Simulation summary

At the PBEsol+D3(BJ) level, Rb2AgAlCl6 (Fm-3m) shows a unit cell volume of 976.1 Å³ and a number of atoms in the cell of 40.
At the r2SCAN+rVV10 level, CsPrS2 (R-3m, No. 166) shows a cell volume (hexagonal axes) of 377.2 Å³ and a number of formula units Z of 3.
At the r²SCAN level, WP (P63/mmc) shows a volume of the unit cell (Z = 2) of 57.76 Å³.
According to PET-OMAD-S (machine-learned potential), AgAuZn4Zr2 (Amm2, No. 38) has a conventional cell volume (Z = 2) of 263.7 Å³.
According to r²SCAN, Ta2Ru3 (P2/m) has a unit cell volume (20 atoms) of 307.8 Å³ and a volume per atom of 15.39 Å³.
According to r2SCAN+rVV10, La7Bi3N2 (I4/mmm) has a unit cell volume of 685.4 Å³ and a number of formula units Z of 2.
At the r²SCAN level, Be3Al2Si6O18 (P6/mcc) shows a unit cell volume (Z = 2) of 677.4 Å³.
At the AM05 level, Al3Ru2 (I4/mmm, No. 139) shows a cell volume (Z = 2) of 134.3 Å³.
At the PET-OMAD-S (machine-learned potential) level, AlNbRh2 (Fm-3m, No. 225) shows a cell volume V (Z = 4) of 234.6 Å³ and a volume per atom of 14.66 Å³.
According to GGA-PBEsol, Ag5Au4 (I4/mmm, No. 139) has a volume of the conventional unit cell of 304.2 Å³ and a number of formula units Z of 2.
According to r²SCAN, As4CeZr (Pmn21, No. 31) has a conventional cell volume of 252.8 Å³, a number of atoms in the cell of 12 and a volume per atom of 21.07 Å³.
At the r2SCAN+rVV10 level, C10H8BrN (P21/c, No. 14) shows a unit-cell volume of 807.2 Å³ and a number of atoms in the cell of 80.
According to r2SCAN+rVV10, CuGePS (Pca21, No. 29) has a cell volume of 296.3 Å³ and a number of atoms in the cell of 16.
According to r²SCAN, CsCl-type RuSi (Pm-3m, No. 221) has a unit cell volume of 24.70 Å³, a number of formula units Z of 1 and a volume per atom of 12.35 Å³.
According to HSE06, thortveitite-type Lu2O7Si2 has a unit-cell volume (Z = 2) of 277.6 Å³ and a volume per atom of 12.62 Å³.
According to vdW-DF-cx, AgAu2S4TiTl (P-42m, No. 111) has a volume of the unit cell (9 atoms) of 219.9 Å³.
According to MACE-MPA-0+D3(BJ) (machine-learned potential), AlInN2 (I-42d, No. 122) has a unit cell volume of 202.1 Å³ and a number of atoms in the cell of 16.
According to PET-OMat-S (machine-learned potential), C54 Ge2Ti (Fddd, No. 70) has a cell volume (Z = 8) of 388.6 Å³ and a volume per atom of 16.19 Å³.
According to HSE06, BaF6V (R-3, No. 148) has a conventional cell volume (hexagonal axes) of 343.4 Å³ and a number of atoms in the cell of 24.
At the r2SCAN+rVV10 level, Cd2MgSb6 (I4122, No. 98) shows a volume of the conventional unit cell (36 atoms) of 1125 Å³ and a volume per atom of 31.24 Å³.
According to r2SCAN+rVV10, Se8Sn4Tl (R-3m, No. 166) has a cell volume (hexagonal axes, 39 atoms) of 1185 Å³ and a volume per atom of 30.38 Å³.
According to r²SCAN, BeF2 (I213, No. 199) has a volume of the unit cell of 518.8 Å³ and a number of atoms in the cell of 36.
According to r²SCAN, CuIrNbW (Pmm2, No. 25) has a conventional cell volume of 59.28 Å³ and a number of atoms in the cell of 4.
According to PET-OMat-S (machine-learned potential), CoTe2Zn (P-3m1, No. 164) has a conventional cell volume of 82.32 Å³ and a number of atoms in the cell of 4.